Calculated properties

With r²SCAN, we obtain for CaGeSeO6 in P312 (T = 300 K) a median vg of heat-carrying phonons along the κ_max direction of 3.2 km/s and a median relaxation time of heat-carrying phonons along the highest-κ direction of 9.8 ps.
Calculations on Al5As3S3 in Pmm2 (at 300 K) with r²SCAN yield a median speed of the phonons responsible for heat conduction along the hardest heat-flow direction of 1.7 km/s and a median relaxation time τ of the heat carriers in the most thermally resistive direction of 89 ps.
Calculations on Ta2O5 (tantalum(V) oxide) in Cmcm (T = 600 K) with r²SCAN yield a median speed of the phonons responsible for heat conduction along the hardest heat-flow direction of 1.9 km/s and a median relaxation time τ of the heat carriers in the most thermally resistive direction of 5.6 ps.
Calculations on MnWO4 (manganese(II) tungstate) in P2/c (T = 600 K) with r2SCAN+U yield a median speed of the phonons responsible for heat conduction along the hardest heat-flow direction of 1.8 km/s and a median relaxation time τ of the heat carriers in the most thermally resistive direction of 3.9 ps.
Calculations on CrMo2Se4S2 in Pc (T = 600 K) with r2SCAN+rVV10 yield a median vg of heat-carrying phonons along the κ_max direction of 2.7 km/s and a median relaxation time of heat-carrying phonons along the highest-κ direction of 14 ps.
With r2SCAN+rVV10, we obtain for SnGe2As3 in C2/m (T = 600 K) a median vg of heat-carrying phonons along the κ_max direction of 1.7 km/s and a median relaxation time of heat-carrying phonons along the highest-κ direction of 16 ps.
Calculations on SrNb2O6 in C2/m (at 300 K) with r²SCAN yield a median vg of heat-carrying phonons along the κ_max direction of 2.5 km/s and a median relaxation time of heat-carrying phonons along the highest-κ direction of 5.6 ps.
With r2SCAN+U, we obtain for RbCrV2O7 in P2/c (at 600 K) a median speed of the phonons responsible for heat conduction along the hardest heat-flow direction of 1.5 km/s and a median relaxation time τ of the heat carriers in the most thermally resistive direction of 6.9 ps.
With r²SCAN, we obtain for Bi2TeO6 in P21/c (at 600 K) a median vg of heat-carrying phonons along the κ_max direction of 1.7 km/s and a median relaxation time of heat-carrying phonons along the highest-κ direction of 5.9 ps.
With r²SCAN, we obtain for Ca2GaRhO5 in Cmc21 (at 300 K) a median speed of the phonons responsible for heat conduction along the hardest heat-flow direction of 2.2 km/s and a median relaxation time τ of the heat carriers in the most thermally resistive direction of 9.6 ps.
Calculations on KBe2B3O7 in C2/c (T = 600 K) with r²SCAN yield a median speed of the phonons responsible for heat conduction along the hardest heat-flow direction of 2.0 km/s and a median relaxation time τ of the heat carriers in the most thermally resistive direction of 3.0 ps.
With r²SCAN, we obtain for BaAs2O6 in C2/c (T = 600 K) a median speed of the phonons responsible for heat conduction along the hardest heat-flow direction of 1.6 km/s and a median relaxation time τ of the heat carriers in the most thermally resistive direction of 4.9 ps.